DFT results

compound	symmetry	case	theory	remark	result
TbCoSc6I12	R-3	-	HSE06	4f levels left out	theoretical band gap 1.03 eV
chalcostibite-type CuSbSe2	-	-	r2SCAN+rVV10 and r2SCAN	-	strongest infrared line 141 cm-1; strongest infrared line's intensity 390 km/mol; total infrared intensity 851 km/mol; highest polar longitudinal frequency 225 cm-1
Ca2Pd5Zn4	Fmmm, #69	-	r²SCAN	-	nearest neighbours (Pd–Zn) 2.48 Å; nearest neighbours (Ca–Zn) 3.21 Å
C12H18F12FeN6Sb2	R-3	-	r2SCAN+rVV10	-	electrons per atom (filled shells, C 2p) 2.7; band centre from the valence band top (filled shells, C 2p) -5.57 eV; electrons per atom (filled shells, N 2p) 3.6; band centre from the valence band top (filled shells, N 2p) -4.76 eV; electrons per atom (filled shells, H 1s) 0.6; band centre from the valence band top (filled shells, H 1s) -5.81 eV
hexagonal Zr(0001)/L10 MnPt(101)	-	-	r2SCAN+rVV10	-	work of separation 3.93 J/m²; shortest distance across 2.64 Å; contact potential -0.593 eV
RbLuS2	P6_3/mmc, #194	-	HSE06	-	theoretical smallest direct gap 4.225 eV
ordered Mg0.25Zn0.75O	Cm, #8	lithium incorporated on the magnesium sublattice, Δμ at the growth limit of lowest defect ΔH_f	r2SCAN with HSE06 band edges	further charges may be stable	formation energy with Fermi level at valence band top (charge 0) 1.50 eV; formation energy with Fermi level at valence band top (charge -1) 2.19 eV
fcc Pt(111)/β-Zr2N2S(0001)	-	-	r2SCAN+rVV10	-	shortest distance across 2.07 Å; interface dipole 1.40 eV
YSc2GaN4	Cmmm, #65	under biaxial strain of -2.4% in the (001) plane, other dimensions fixed	rSCAN	-	theoretical band gap 0.74 eV
BaCu2HfS4	I222, #23	-	r²SCAN	signs depend on the cell's orientation	piezoelectric stress coefficient (e14) 0.30 C/m²; piezoelectric stress coefficient (e25) -0.46 C/m²; piezoelectric stress coefficient (e36) -0.09 C/m²
ordered ZnSe0.5S0.5	P-4m2, #115	lithium incorporated on the zinc sublattice, Δμ at the growth limit of lowest defect ΔH_f	r2SCAN with HSE06 band edges	further charges may be stable	formation energy with Fermi level in mid gap -0.05 eV
C5H5N3O4	P2_1/c, #14	-	r2SCAN+rVV10	-	mean electron effective mass 18.00 m_e
C11H14O5	P2_1, #4	-	r2SCAN+rVV10	-	hole mass (along b) 5.1 m_e; hole mass (normal to the ab plane) 36 m_e
TaPt8Al2	C2/m, #12	-	r²SCAN	-	field gradient Vzz (Ta) -9.51 ×10²¹ V/m²; field gradient's asymmetry (Ta) 0.51; quadrupole coupling size (Ta) 729 MHz; highest NQR line (Ta) 152 MHz; field gradient Vzz (Al) 1.14 ×10²¹ V/m²; field gradient's asymmetry (Al) 1
BaScGa	P4/nmm, #129	-	r²SCAN	-	quadrupole coupling size (Sc) 14.0 MHz; highest NQR line (Sc) 2.99 MHz; field gradient Vzz (Ga) 4.73 ×10²¹ V/m²; field gradient's asymmetry (Ga) 0.00; quadrupole coupling size (Ga) 19.5 MHz; highest NQR line (Ga) 9.77 MHz
a-La0.53Ti0.35Y0.12O1.675	-	-	r2SCAN+rVV10	a learned potential made the glass	density 5.421 g/cm³; Young's modulus 92.523 GPa; mean coordination of the cations 6.351; mean bond length 2.304 Å; formation energy -3.650 eV/atom